Simulation summary

We ran r2SCAN meta-GGA on Ti2ZnB2 in P4/mbm and found that its volume of the conventional unit cell (10 atoms) is 110.0 Å³.